Task: estimate the r2SCAN+rVV10 result for Ti4AuAg in Cmmm.
Answer: cell volume V 201.7 Å³ and number of formula units Z 2

Task: estimate the r2SCAN result for Mg2Ag3In in P-3m1.
Answer: volume of the conventional unit cell (6 atoms) 110.8 Å³ and volume per atom 18.46 Å³

Task: estimate the MACE-MPA-0 (machine-learned potential) result for ScInSiGeO7 in P1.
Answer: cell volume V (11 atoms) 139.4 Å³ and volume per atom 12.68 Å³

Q: What does LDA give for Rb2LaBiS4 in P2/m?
A: The unit cell volume (Z = 1) is 224.9 Å³.

Q: What does SOGGA give for YTiTaO6 in P42nm?
A: The unit cell volume is 216.5 Å³ and the number of formula units Z is 2.

Task: estimate the HSE06 result for Cs3IO5 in Cmcm.
Answer: volume of the conventional unit cell (Z = 4) 820.4 Å³ and volume per atom 22.79 Å³

Task: estimate the PET-OMat-S (machine-learned potential) result for wurtzite AlP.
Answer: conventional cell volume (4 atoms) 83.55 Å³

Q: What does optB88-vdW give for CaMoB4 in P6/mmm?
A: The volume of the unit cell (Z = 1) is 60.74 Å³.

Task: estimate the MACE-MPA-0 (machine-learned potential) result for Ti2TaAl5 in Pmm2.
Answer: cell volume V (8 atoms) 128.2 Å³

Task: estimate the PBEsol result for YGaCO in R-3m.
Answer: volume of the conventional unit cell (hexagonal axes) 322.5 Å³ and number of formula units Z 6

Q: What does r2SCAN give for zinc-blende SiGe in F-43m?
A: The unit cell volume is 170.4 Å³, the number of formula units Z is 4 and the volume per atom is 21.30 Å³.

Q: What does SevenNet-l3i5 (machine-learned potential) give for Ag2Cu3 in R-3m?
A: The unit cell volume (hexagonal axes) is 216.7 Å³, the number of atoms in the cell is 15 and the volume per atom is 14.45 Å³.

Task: estimate the r2SCAN result for PN2H in P1.
Answer: conventional cell volume (20 atoms) 279.4 Å³ and volume per atom 13.97 Å³

Q: What does PBE give for W6Mo in R-3?
A: The unit cell volume (hexagonal axes, 21 atoms) is 338.4 Å³ and the volume per atom is 16.11 Å³.

Task: estimate the r2SCAN result for NbSTe in Imma.
Answer: cell volume V 278.5 Å³, number of formula units Z 4 and volume per atom 23.21 Å³

Task: estimate the PET-OMAD-S (machine-learned potential) result for In2BP3 in I-4m2.
Answer: unit cell volume (Z = 2) 240.1 Å³